C8H6CuN8 (space group C2/c) was studied in r2SCAN+rVV10 shifted to the HSE06 gap, where its direct absorption onset at α = 1 μm⁻¹ equals 3.74 eV, its calculated onset–gap separation (E_onset − E_gap) equals 0.02 eV, its direct absorption onset at α = 10 μm⁻¹ equals 3.86 eV, its optical absorption coefficient for vertical transitions at a wavelength of 589 nm equals 0.00 per μm and its ideal solar cell efficiency η (thickness L = 0.5 μm, direct absorption) equals 0.4 %.